r²SCAN run on NbVP in Pnma, (210) surface finished: WF = 4.3 eV
r2SCAN+rVV10 run on PmHg2Te in Cmcm, (131) surface finished: WF = 3.5 eV